Computed values

## 2H β-GaSe, Ga(2p3/2) photoemission peak
HSE06 results
BE relative to the VBM: 1114.23 eV

## GeAs2Te4 (R-3m, rhombohedral), Ge(3d) photoemission peak, reference: germanium, in space group 227
r2SCAN results
BE relative to the VBM: 29.65 eV
ΔBE: 0.29 eV
core-level shift in the initial-state approximation: 0.43 eV
screening correction to the initial-state core-level shift: -0.14 eV

## delafossite CuGaO2 (R-3m), Ga 2p3/2 core level
HSE06 results
BE relative to the VBM: 1113.62 eV

## Ca6SnO8 (Fm-3m, cubic), Ca(2p) photoemission peak, reference: calcium, in space group 225
r2SCAN results
BE relative to the VBM: 343.59 eV
ΔBE: -2.61 eV
core-level shift in the initial-state approximation: -5.24 eV
screening correction to the initial-state core-level shift: 2.64 eV

## AlF3 (Cmcm), Al 2p3/2 core level
HSE06 results
BE relative to the VBM: 70.61 eV

## Li8N2Se (I41md, tetragonal), Se(3d5/2) photoemission peak
HSE06 results
BE relative to the VBM: 52.77 eV

## ZB InAs, In(3d5/2) photoemission peak
HSE06 results
BE relative to the VBM: 441.29 eV

## Sn5O6 (P21/c, monoclinic), O(1s) photoemission peak, reference: IrO2, in space group 136
r2SCAN results
BE relative to the VBM: 529.43 eV
ΔBE: -0.57 eV
core-level shift in the initial-state approximation: -1.72 eV
screening correction to the initial-state core-level shift: 1.15 eV

## BaSrTi2O6 (I4mm, tetragonal), Ba(3d) photoemission peak, reference: barium, in space group 229
r2SCAN results
BE relative to the VBM: 777.03 eV
ΔBE: -3.47 eV
core-level shift in the initial-state approximation: -5.20 eV
screening correction to the initial-state core-level shift: 1.73 eV

## scheelite-type BaWO4 (I41/a, tetragonal), W(4f7/2) photoemission peak
HSE06 results
BE relative to the VBM: 31.68 eV

## alpha-quartz GeO2 (P3121), O 1s core level
HSE06 results
BE relative to the VBM: 527.07 eV

## γ-SeO2 (Pmc21), O 1s core level, reference: IrO2, in space group 136
r2SCAN results
BE relative to the VBM: 528.91 eV
ΔBE: -1.09 eV
core-level shift in the initial-state approximation: -2.58 eV
screening correction to the initial-state core-level shift: 1.49 eV

## c-Zr3N4 (I-43d, cubic), N(1s) photoemission peak, reference: TiN, in space group 225
r2SCAN results
BE relative to the VBM: 395.30 eV
ΔBE: -1.87 eV
core-level shift in the initial-state approximation: -2.10 eV
screening correction to the initial-state core-level shift: 0.23 eV

## Li7TaO6 (R3, rhombohedral), Ta(4f) photoemission peak, reference: tantalum, in space group 229
r2SCAN results
BE relative to the VBM: 23.52 eV
ΔBE: 1.92 eV
core-level shift in the initial-state approximation: -0.32 eV
screening correction to the initial-state core-level shift: 2.24 eV

## Zn4Se3S (P-43m), S 2p core level, reference: 2H-TaS2, in space group 194
r2SCAN results
BE relative to the VBM: 161.24 eV
ΔBE: 0.43 eV
core-level shift in the initial-state approximation: -0.21 eV
screening correction to the initial-state core-level shift: 0.64 eV